Simulation summary

Cl4CrHgZn (#82); r²SCAN+U; D_calc: 4.37 g cm⁻³; energy relative to the most stable decomposition products: 68 meV/atom